When Na2ZnNiF6 (P21/c) is calculated with DFT-HSE06, the computed band gap is 6.22 eV.
We ran DFT-HSE06 on K2NiF4-type Ca2SiO4 (I4/mmm) (+2% biaxial strain in the (100) plane) (remark: without LO-TO splitting) and found that its top optical phonon is 782 cm⁻¹.
We ran perturbation theory (r2SCAN) on BiIn₂GaS₆ (P2₁/m, #11) and found that its electronic permittivity, as AMSET was given it is 7.2.
When La₂ScPd₄Al₃ (P4̄m2, #115) is calculated with DFT-r2SCAN, the field gradient Vzz (La) is 4.98 ×10²¹ V/m², the field gradient's asymmetry (La) is 0.92, the quadrupole coupling size (La) is 24.8 MHz, the highest NQR line (La) is 4.84 MHz, the field gradient Vzz (Sc) is 4.17 ×10²¹ V/m² and the field gradient's asymmetry (Sc) is 0.00.